Task: estimate the r2SCAN+rVV10 result for amorphous Ta71Nb21La8 oxide (remark: a learned potential made the glass).
Answer: density 6.847 g/cm³, Young's modulus 84.632 GPa, mean coordination of the cations 5.831, mean bond length 2.023 Å and formation energy -3.051 eV/atom

Task: estimate the r2SCAN result for CeRh6Si4 [P-6m2].
Answer: plasma frequency 2.58 eV, rms Fermi velocity 3.25 ×10⁵ m/s, resistivity times mean free path 25.5 ×10⁻¹⁶ Ω m², lowest plasma frequency 2.53 eV, highest plasma frequency 2.61 eV and resistivity times mean free path along best axis 25.3 ×10⁻¹⁶ Ω m²

Q: What does r2SCAN+U give for Ge$_3$MoO$_6$ [P$\bar{1}$]?
A: The volume is 15.2 Å³ per atom.

Q: What does r2SCAN give for Fe$_2$PtAu [P4/mmm]?
A: The resistivity times mean free path along worst axis is 13.5 ×10⁻¹⁶ Ω m² and the spin polarisation of current is 49 %.

Q: What does r2SCAN+rVV10 with HSE06 band edges give for the Cu$_2$HgSiS$_4$(010) (Pmn2$_1$)/SnS$_2$(0001) (P$\bar{3}$m1) heterojunction?
A: The valence offset (film less substrate) is 1.33 eV and the conduction offset (film less substrate) is 0.692 eV.

Task: estimate the r2SCAN+rVV10 result for C$_{16}$H$_{15}$BrN$_2$OS$_2$ [P$\bar{1}$].
Answer: energy above hull 266 meV/atom, cohesive energy 4.84 eV/atom and density 1.69 g/cm³

Q: What does r2SCAN give for Ni$_2$Pt$_2$Zn$_3$ [C2/m]?
A: The electrons per atom (filled shells, Ni 3d) is 9.0, the band centre from the Fermi level (filled shells, Ni 3d) is -1.53 eV, the electrons per atom (filled shells, Pt 5d) is 9.3, the band centre from the Fermi level (filled shells, Pt 5d) is -3.55 eV, the electrons per atom (filled shells, Zn 3d) is 10 and the band centre from the Fermi level (filled shells, Zn 3d) is -7.50 eV.

Q: What does r2SCAN give for Fe2NiCu [P4mm]?
A: The energy of formation is 0.03 eV per atom.

Q: What does r2SCAN+U+rVV10 give for Rb$_2$MgMnCl$_6$ [R$\bar{3}$m]?
A: The electron density of states mass is 8.7 m_e, the effective density of conduction states at 300 K is 6.5e+20 per cm³, the distance to the next conduction band of its spin is 0.00 eV, the hole mass is 3.7 m_e, the hole density of states mass is 5.3 m_e and the effective density of valence states at 300 K is 3.1e+20 per cm³.

Q: What does r2SCAN shifted to the HSE06 gap give for BaPd$_2$S$_3$ [P4$_1$2$_1$2]?
A: The refractive index at long wavelengths is 2.74, the electronic permittivity is 7.48, the refractive index at 589 nm is 3.16, the birefringence at long wavelengths is 0.397, the birefringence at 589 nm is 0.745 and the onset of direct absorption at 1 per μm is 2.26 eV.

Q: What does r2SCAN+rVV10 give for C$_{20}$H$_{22}$Br$_2$N$_2$O$_2$ [P$\bar{1}$]?
A: The elastic constant (C44) is 11.8 GPa, the elastic constant (C55) is 4.5 GPa, the elastic constant (C66) is 5.1 GPa, the elastic constant (C14) is 0.7 GPa, the elastic constant (C15) is -0.7 GPa and the elastic constant (C16) is -0.6 GPa.

Task: estimate the EDIP (force field) result for hexagonal diamond silicon [P6$_3$/mmc] (under biaxial strain of +1.5% in the (0001) plane).
Answer: lowest optical phonon at the zone centre (negative if imaginary) 184.2 cm⁻¹